| Crystal | Symmetry | Case | Functional | Remark | Result |
|---|---|---|---|---|---|
| monoclinic gallia | - | N_O-F_O pair | r2SCAN | F_O–N_O(+4) may not be converged | transition level above valence band (+4/+2) -0.29 eV |
| Cu2InAlTe4 | I-42m | N_Te | HSE06 | - | transition level above valence band (0/-1) 0.05 eV; transition level below conduction band (0/-1) 1.15 eV |
| Ag2InGaTe4 | I-4 | Si_Ga | HSE06 | - | transition level above valence band (+1/0) 1.13 eV; transition level below conduction band (+1/0) 0.00 eV |
| Bi2ZnZrO6 | R3 | Sn on Bi's site, site 3a at 0 0 0.5 | HSE06 | - | transition level above valence band (+1/-1) 2.52 eV; transition level below conduction band (+1/-1) 1.74 eV |
| a-La2Si2O7 | - | Y_La, mean value for the sites sampled | HSE06 | this method failed its lab check; a learned potential made the glass; the carrier often lies away from the defect | transition level above valence band (+1/0) 0.79 eV; transition level below conduction band (+1/0) 5.04 eV; transition level above valence band (0/-1) 5.35 eV; transition level below conduction band (0/-1) 0.48 eV |
| BaCuScTe2Se | Cmcm | N_Te | r2SCAN+rVV10 with HSE06 band edges | - | transition level above valence band (0/-1) 0.01 eV; transition level below conduction band (0/-1) 1.00 eV |
| antipolar orthorhombic zirconium oxide | - | Cr_Zr | HSE06 | - | transition level above valence band (-1/-2) 4.23 eV; transition level below conduction band (-1/-2) 1.15 eV |
| Sr5Ti2N6 | C2/c | Ti_i | r2SCAN with HSE06 band edges | further charges may be stable | transition level above valence band (+4/+3) 1.59 eV; transition level below conduction band (+4/+3) 1.00 eV; transition level above valence band (+3/+2) 1.78 eV; transition level below conduction band (+3/+2) 0.81 eV; transition level above valence band (+2/+1) 2.20 eV |
| xenotime erbium(III) phosphate | - | Mg_Er | DD-RSH-CAM | further charges may be stable; 4f levels left out | transition level above valence band (0/-1) 2.03 eV; transition level below conduction band (0/-1) 8.08 eV |
| Ba2CaAl2P4 | C2/m | Ca vacancy | DD-RSH-CAM | further charges may be stable | transition level above valence band (+2/0) 0.58 eV; transition level below conduction band (+2/0) 0.54 eV; transition level above valence band (0/-2) 0.78 eV; transition level below conduction band (0/-2) 0.34 eV |
| ordered GeSe0.75S0.25 | P-1 | Ta_Ge, on the 2i (0.24, 0.62, 0.62) site | DD-RSH-CAM | - | transition level above valence band (+2/+1) 0.35 eV; transition level below conduction band (+2/+1) 1.10 eV; transition level above valence band (+1/0) 0.69 eV; transition level below conduction band (+1/0) 0.76 eV; transition level above valence band (0/-1) 1.11 eV; transition level below conduction band (0/-1) 0.34 eV |
| a-TiO2 | - | Br_i, mean value for the sites sampled | r2SCAN | the same calculation in HSE06 failed its lab check; a learned potential made the glass | transition level above valence band (+1/0) 2.28 eV; transition level above valence band (0/-1) 1.14 eV; transition level above valence band (+1/-1) 1.71 eV |